1. A-La$_{2}$O$_{3}$, Ti incorporated on the La sublattice: DD-RSH-CAM zero phonon line (hole capture at charge 0) 4.21 eV, relaxation energy (hole capture at charge 0) 1.58 eV, mean phonon energy (hole capture at charge 0) 72 meV, lower bound on the Huang Rhys factor (hole capture at charge 0) 22.0, classical barrier to nonradiative capture (hole capture at charge 0) 1.09 eV, emission peak if radiative (hole capture at charge 0) 2.63 eV
2. GaLiPdBa [R3m]: DFT-PBEsol formation energy -0.50 eV per atom